Crystal	Space group	Functional	Result
Ni9H	I4/mmm	r²SCAN	unit cell volume 193.6 Å³; number of atoms in the cell 20
K2RbCsSb2O5	Cm	r²SCAN	unit cell volume 521.2 Å³; number of formula units Z 2